| Compound | Symmetry | Theory | Remark | E_form [eV per atom] | experimental value |
|---|---|---|---|---|---|
| Ta4RhIn | I422 | MACE-MPA-0 (machine-learned potential) | - | 0.09 | - |
| NaDyTi2O6 | Pmn2_1 | r2SCAN | - | -3.33 | - |
| Sc3B5Sb | Cmcm | r2SCAN | - | -0.78 | - |
| DyFe2Al10 | Cmcm | r2SCAN | - | -0.31 | - |
| wurtzite magnesium telluride | - | r2SCAN+rVV10 | - | -1.03 | formation enthalpy -209.3 kJ/mol (wurtzite, 298 K) |
| Sc6Al2O | P-3m1 | r2SCAN | - | -1.00 | - |
| Hf3Au2 | I4/mmm | r2SCAN+SOC | - | -0.43 | - |
| CoIn2 | I4/mcm | r2SCAN | doubtful | 0.05 | - |
| FrCoBr3 | P63/mmc | r2SCAN+U+rVV10 | - | -1.26 | - |
| L12 Pt3Ag | Pm-3m | PBEsol | - | 0.03 | - |
| HgIn2Se4 | I-4 | RPBE | - | -0.41 | - |
| quadruple perovskite SrCu3Fe4O12 | Im-3 | r2SCAN+U | - | -1.44 | - |
| Lu2NiO4 | Fd-3m | r2SCAN+U | - | -2.93 | - |
| ScFe | I4/mcm | PBEsol | - | -0.03 | - |
| W2Te3Se | Pm | r2SCAN+rVV10 | - | -0.22 | - |
| Rb2MgP2Se6 | P21/c | r2SCAN+rVV10 | - | -0.88 | - |
| RhSbO4 | Pnc2 | r2SCAN | - | -1.28 | - |
| InSbSe3 | P2_1/m | r2SCAN+rVV10 | - | -0.48 | - |
| HfNb3 | Cmcm | r2SCAN | - | 0.06 | - |
| Zr2VMnGe2 | P-4m2 | PBEsol | doubtful | -0.67 | - |
| In3Ga2AsP4 | Imm2 | r2SCAN | - | -0.40 | - |
| CuV2Te4 | Fd-3m | r2SCAN+rVV10 | - | -0.41 | - |
| AgZnGa | I4mm | r2SCAN | - | 0.04 | - |
| Pd2TiIn | Fm-3m | PBE+D3 | - | -0.59 | - |